{"compound": "C14H12F2MgO6", "space_group": "No. 14", "method": "r²SCAN + spin-orbit coupling", "Eg (r2SCAN+SOC) [eV]": 4.05}